DFT results

SnZr3O8 (P-43m, #215) by r2SCAN+rVV10 -> cell volume (Z = 1) 133.9 Å³, volume per atom 11.16 Å³
Al2GaScN4 (P-42m, #111) by revPBE -> cell volume 96.24 Å³, number of atoms in the cell 8
Ni2BiNa2O6 (C2/m, #12) by r2SCAN+U -> cell volume 268.6 Å³, number of atoms in the cell 22, volume per atom 12.21 Å³
layered perovskite Ti2Ca3O7 by r2SCAN meta-GGA -> cell volume 570.7 Å³, number of atoms in the cell 48, volume per atom 11.89 Å³
In2AsN (P-4m2) by PET-MAD-S 1.6 (machine-learned potential) -> cell volume (4 atoms) 85.17 Å³, volume per atom 21.29 Å³
MgGa2GeN4 (I-42m) by HSE06 hybrid DFT -> cell volume 184.1 Å³, number of formula units Z 2
ReAlBeO6 (P1, #1) by r2SCAN+rVV10 -> cell volume 216.0 Å³, number of atoms in the cell 18
Ni2PtPdGe2 (P4mm, #99) by r2SCAN meta-GGA -> cell volume (6 atoms) 81.17 Å³
HfSiC2 (P3m1) by GGA-PBEsol -> cell volume 51.83 Å³, number of atoms in the cell 4, volume per atom 12.96 Å³
Al2InSb3 (I-4m2, #119) by r2SCAN meta-GGA -> cell volume (Z = 2) 375.8 Å³, volume per atom 31.31 Å³
W2BiEuO9 (Pnma, #62) by PBE+U -> cell volume (Z = 4) 758.2 Å³
cubic perovskite ZrBaO3 by PET-MAD (a learned potential that was trained on r2SCAN), at its own relaxed structure and not DFT's -> cell volume 74.20 Å³, number of formula units Z 1
Hg3S2Se (Cmc21, #36) by GGA-PBEsol -> cell volume 635.3 Å³, number of atoms in the cell 24
HfSi2N4 (I-42d, #122) by PET-OMat-S (machine-learned potential) -> cell volume (Z = 4) 295.9 Å³
Tl2SeI4 (I4/mmm) by r2SCAN meta-GGA -> cell volume (14 atoms) 593.6 Å³
2H-WSe2 (P63/mmc, #194) by DFT-LDA -> cell volume 117.7 Å³, number of atoms in the cell 6, volume per atom 19.61 Å³